Simulation summary

r2SCAN gives MgAu5Al (space group P4/mmm) a reflectivity for light of wavelength 450 nm of 72 %, a reflectivity for light of wavelength 550 nm of 77 %, a reflectivity for light of wavelength 633 nm of 83 % and a reflectivity for light of wavelength 650 nm of 84 %.

r2SCAN gives Sc$_4$Ni$_2$ZnGa (space group R-3m) a plasma frequency of 4.64 eV, a √⟨v_F²⟩ of 4.82 ×10⁵ m/s, a resistivity–mean free path product (ρλ) of 11.2 ×10⁻¹⁶ Ω m², a smallest intraband plasma frequency of 4.62 eV, a plasma frequency along the direction where it is highest of 4.66 eV and a ρλ along the most favorable axis of 11.2 ×10⁻¹⁶ Ω m².

r²SCAN with HSE06 band edges predicts that a F substitutional on S in ZnGaAsS (space group R3m) has a charge-state transition level (−/+) referenced to the VBM of 1.08 eV and a charge-state transition level (−/+) under the CBM of 0.84 eV.

r2SCAN predicts that Sc4CoNi3 (space group P4/mmm) has a V$_{zz}$(Co) of 1.79 ×10²¹ V/m², a η$_Q$(Co) of 0.00, a modulus of the cobalt nuclear quadrupole coupling e²Qq/h of 18.2 MHz and a max. NQR freq. (Co) of 3.90 MHz.